DFT results

- Sc2NiAl in P4/mmm, No. 123: GGA-PBEsol c13 82.29 GPa, c33 102.7 GPa, c44 63.43 GPa, VRH Poisson's ratio 0.303, longitudinal wave speed c_L in a polycrystal 5.976 km s⁻¹, isotropic aggregate V_S 3.179 km s⁻¹
- NbTa2Fe3 in P4/mmm, No. 123: LDA c13 206.7 GPa, c33 340.5 GPa, c44 59.15 GPa, maximum local spin moment 0.995 Bohr magnetons, magneto-crystalline anisotropy energy per atom (positive values indicate an easy axis) -0.011 meV per atom, uniaxial magnetocrystalline anisotropy constant K_u (positive for easy axis) -0.135 MJ/m³
- ScInTe2 in R-3m: GGA-PBEsol c13 25.86 GPa, c33 65.93 GPa, c44 35.72 GPa, VRH Poisson's ratio 0.232, longitudinal wave speed c_L in a polycrystal 3.450 km s⁻¹, isotropic aggregate V_S 2.037 km s⁻¹
- Ti2Ir2Co2MgGa in P-4m2, No. 115: r²SCAN c13 147.2 GPa, c33 246.8 GPa, c44 114.5 GPa, maximum local spin moment 1.138 Bohr magnetons, VRH Poisson's ratio 0.302, longitudinal wave speed c_L in a polycrystal 5.288 km s⁻¹
- NbMo2CrO6 in R3, No. 146: GGA-PBEsol (remark: doubtful) c13 205.6 GPa, c33 507.1 GPa, c44 172.8 GPa, maximum local spin moment 1.380 Bohr magnetons, VRH Poisson's ratio 0.373, longitudinal wave speed c_L in a polycrystal 6.680 km s⁻¹
- LaAgSeS in P3m1, No. 156: HSEsol c13 38.69 GPa, c33 85.69 GPa, c44 6.06 GPa, VRH Poisson's ratio 0.377
- InO in P41212, No. 92: GGA-PBEsol c13 54.59 GPa, c33 128.6 GPa, c44 21.04 GPa, VRH Poisson's ratio 0.367
- CoPt4Ni in P4/mmm, No. 123: GGA-PBEsol c13 207.7 GPa, c33 345.0 GPa, c44 127.8 GPa, maximum local spin moment 1.997 Bohr magnetons, VRH Poisson's ratio 0.319, longitudinal wave speed c_L in a polycrystal 4.737 km s⁻¹